{"compound": "high-temperature hexagonal BaAl2O4", "experimental value": "BaAl2O4 (hexagonal, P63): formation enthalpy = -2324.2 kJ/mol (298 K)", "method": "r2SCAN+rVV10", "formation energy [eV per atom]": -3.36}
{"compound": "In6P3AsSb2", "space_group": "P3m1", "method": "DFT-PBEsol", "formation energy [eV per atom]": -0.12}
{"compound": "InHf4N3", "space_group": "P63/mmc", "method": "DFT-r2SCAN", "formation energy [eV per atom]": -1.52}
{"compound": "K2MnVF6", "space_group": "Fm-3m", "method": "r2SCAN+U", "formation energy [eV per atom]": -3.05}
{"compound": "CuAs2O4", "space_group": "P4_2/mbc", "method": "DFT-r2SCAN", "formation energy [eV per atom]": -1.13}
{"compound": "K2TlInCl8", "space_group": "I-4", "method": "DFT-PBEsol", "formation energy [eV per atom]": -1.33}
{"compound": "Mn0.25Mo0.75Te2", "space_group": "P6_3/mmc", "system": "chemically disordered alloy", "method": "r2SCAN+rVV10", "formation energy [eV per atom]": -0.24}
{"compound": "ZnMn2S4", "space_group": "Fd-3m", "method": "DFT-r2SCAN", "formation energy [eV per atom]": -0.90}